Computed values

r²SCAN with HSE06 band edges predicts that antisite Nb on the Pb sublattice in Cl1 Nb1 O8 Pb2 Se2 (P2₁, no. 4) (site 2a at 0.31 0.45 0.52) (remark: further charges may be stable) has a transition level above valence band (+2/+1) of 2.62 eV.
hybrid DFT (HSE06) gives Gd on Hg's site in MgHg2S3 (Imm2) (remark: 4f levels left out) a transition level above valence band (+1/0) of 1.53 eV and a transition level below conduction band (+1/0) of 0.01 eV.
hybrid DFT (HSE06) predicts that a Sn vacancy defect in P4 Si1 Sn1 Zn2 (I4̄, no. 82) (remark: further charges may be stable) has a transition level above valence band (-3/-4) of 1.87 eV and a transition level below conduction band (-3/-4) of 0.08 eV.
hybrid DFT (HSE06) predicts that O vacancy in BeO (P42/mnm) (remark: further charges may be stable) has a transition level above valence band (+2/+1) of 3.79 eV, a transition level below conduction band (+2/+1) of 5.35 eV, a transition level above valence band (+1/0) of 3.96 eV, a transition level below conduction band (+1/0) of 5.18 eV, a transition level above valence band (0/-2) of 8.01 eV and a transition level below conduction band (0/-2) of 1.13 eV.
r²SCAN with HSE06 band edges predicts that F on O's site in CaP4O11 (Cmce) (site 8f at 0 0.13 0.4) has a transition level above valence band (+1/-1) of 4.24 eV and a transition level below conduction band (+1/-1) of 3.17 eV.
DD-RSH-CAM predicts that Li on Cd's site in wurtzite CdSe (P63mc) (remark: further charges may be stable) has a transition level above valence band (+1/-1) of 0.43 eV and a transition level below conduction band (+1/-1) of 1.68 eV.
DFT (r2SCAN) gives Si on Hf's site next to a vacancy of O in HfO2 (Pca21) a transition level above valence band (+2/+1) of 3.21 eV, a transition level above valence band (+1/0) of 3.57 eV, a transition level above valence band (0/-1) of 3.86 eV, a transition level above valence band (-1/-2) of 4.22 eV, a transition level above valence band (-2/-3) of 4.37 eV and a transition level above valence band (-3/-4) of 4.43 eV.
hybrid DFT (HSE06) predicts that a Ge–F defect pair (Ge_Al–F_O) in alpha-Al₂O₃ (R3̄c, no. 167) has a transition level above valence band (+2/0) of 4.60 eV and a transition level below conduction band (+2/0) of 3.50 eV.
hybrid DFT (HSE06) gives interstitial Ge in CaGe2O5 (P-1) (remark: further charges may be stable) a transition level above valence band (+4/+2) of 2.42 eV, a transition level below conduction band (+4/+2) of 2.20 eV, a transition level above valence band (+2/0) of 3.62 eV and a transition level below conduction band (+2/0) of 1.00 eV.
r²SCAN with HSE06 band edges gives Al on the Si site in O26 Si4 Sr3 Ta6 (P6̄2m, no. 189) (remark: further charges may be stable) a transition level above valence band (0/-1) of 1.21 eV and a transition level below conduction band (0/-1) of 3.50 eV.
r²SCAN with HSE06 band edges predicts that Li on the Mg site in Hg1 Mg1 S4 Zn2 (I4̄2m, no. 121) has a transition level above valence band (+1/-1) of 0.60 eV and a transition level below conduction band (+1/-1) of 2.08 eV.
r²SCAN with HSE06 band edges predicts that C on the Bi site in Bi1 Ho1 Pd1 (F4̄3m, no. 216) (remark: 4f levels left out) has a transition level above valence band (0/-1) of 0.01 eV and a transition level below conduction band (0/-1) of 0.13 eV.
hybrid DFT (HSE06) gives F on the O site in La1 O12 Y7 (C2/c, no. 15) (site 8f at 0.13 0.36 0.03) (remark: further charges may be stable) a transition level above valence band (+1/0) of 4.87 eV, a transition level below conduction band (+1/0) of 0.70 eV, a transition level above valence band (0/-1) of 5.55 eV and a transition level below conduction band (0/-1) of 0.02 eV.
hybrid DFT (HSE06) predicts that In on the Cd site in wurtz-stannite Ag₂CdGeS₄ (remark: further charges may be stable) has a transition level above valence band (+1/0) of 1.73 eV and a transition level below conduction band (+1/0) of 0.03 eV.
hybrid DFT (HSE06) predicts that a Ga–C defect pair (Ga_As–C_As) in ZB GaAs has a transition level above valence band (+1/0) of 0.15 eV, a transition level below conduction band (+1/0) of 1.20 eV, a transition level above valence band (0/-1) of 0.33 eV, a transition level below conduction band (0/-1) of 1.02 eV, a transition level above valence band (-1/-2) of 0.79 eV and a transition level below conduction band (-1/-2) of 0.56 eV.
r²SCAN with HSE06 band edges gives N on the O site in olivine Mg₂GeO₄ (site 4c at 0.41 0.25 0.29) a transition level above valence band (+1/0) of 1.10 eV, a transition level below conduction band (+1/0) of 4.37 eV, a transition level above valence band (0/-1) of 2.77 eV and a transition level below conduction band (0/-1) of 2.70 eV.